crystal; symmetry; functional; remark; result
ZrVSe₃Te; P3m1; r2SCAN+rVV10; -; volume of the conventional unit cell (Z = 1) 148.0 Å³
ilmenite-type zinc metagermanate; -; rigid-ion Morse (force field); -; "volume of the conventional unit cell (hexagonal axes) 291.8 Å³; number of atoms in the cell 30; volume per atom 9.726 Å³"
ScMgCuZn; F4̄3m; r2SCAN; -; "volume of the conventional unit cell 266.7 Å³; number of atoms in the cell 16"
ZrRu₂Sn; Fm3̄m; HSE06; -; volume of the conventional unit cell (16 atoms) 262.9 Å³
Cs₄AgCl₅; C2; r2SCAN+rVV10; -; "volume of the conventional unit cell 1281 Å³; number of atoms in the cell 40"
CaLa2Te4; R-3m; r2SCAN+rVV10; -; volume of the conventional unit cell (hexagonal axes, 21 atoms) 787.1 Å³
In₂Ga₂AlSb₅; R3m; r2SCAN; -; "volume of the conventional unit cell (hexagonal axes) 944.9 Å³; number of atoms in the cell 30; volume per atom 31.50 Å³"
LuMn₂Sn₂; I4/mmm; HISS; not the ground state; volume of the conventional unit cell (Z = 2) 233.3 Å³
D023 HfAl3; I4/mmm; PBE; -; "volume of the conventional unit cell (16 atoms) 274.9 Å³; volume per atom 17.18 Å³"
YAlN₂; P3m1; r2SCAN; -; "volume of the conventional unit cell 57.00 Å³; number of formula units Z 1"
TaNbO5; P2/m; PBE; -; "volume of the conventional unit cell 249.9 Å³; number of formula units Z 2"
In₂BiSe₄; Imma; SevenNet-0 (machine-learned potential); -; volume of the conventional unit cell (Z = 4) 853.5 Å³